First-principles data

[PBE+D3(BJ)] WPF (space group P-6m2, #187): cell volume = 88.30 Å³, number of formula units Z = 2
[MACE-MPA-0 (machine-learned potential)] α-cristobalite SiO2 (space group P41212): cell volume = 186.1 Å³, number of formula units Z = 4, volume per atom = 15.51 Å³
[PBEsol] Zr2Pt2GaBi (space group I-42d, #122): cell volume (24 atoms) = 502.4 Å³
[SevenNet-0 (machine-learned potential)] MgHg2Be2ZnS6 (space group Cm, #8): cell volume (24 atoms) = 492.8 Å³, volume per atom = 20.53 Å³
[PBEsol] Pb3SnZnTe5 (space group R3m, #160): cell volume (hexagonal axes) = 918.9 Å³, number of atoms in the cell = 30
[r2SCAN] Ga7AlN2Sb6 (space group R3m, #160): cell volume (hexagonal axes, 48 atoms) = 1165 Å³, volume per atom = 24.27 Å³
[r2SCAN] IrPtSb3 (space group R-3, #148): cell volume (hexagonal axes, 30 atoms) = 678.3 Å³
[r²SCAN+rVV10] KHgAs (space group P63/mmc, #194): cell volume (Z = 2) = 173.8 Å³, volume per atom = 28.96 Å³
[PBEsol] ilmenite-type ZnGeO3 (space group R-3): cell volume (hexagonal axes, Z = 6) = 297.2 Å³
[PBE] calcium carbide-II (space group C2/c, #15): cell volume = 195.5 Å³, number of formula units Z = 4, volume per atom = 16.30 Å³
[r2SCAN] A15 Ti3Au: cell volume = 131.6 Å³, number of atoms in the cell = 8, volume per atom = 16.45 Å³
[r²SCANh] Cd4SiS6 (space group Cc): cell volume = 1027 Å³, number of atoms in the cell = 44, volume per atom = 23.33 Å³
[r2SCAN] La2Ni2I (space group P-6m2, #187): cell volume = 130.6 Å³, number of atoms in the cell = 5
[r2SCAN] BaCaBiSbO6 (space group P222, #16): cell volume = 594.0 Å³, number of atoms in the cell = 40
[PBE] HfSnSi2O8 (space group Cm, #8): cell volume (Z = 2) = 274.6 Å³, volume per atom = 11.44 Å³
[LDA] Ag3NbTeS3 (space group R3m, #160): cell volume (hexagonal axes, Z = 3) = 612.8 Å³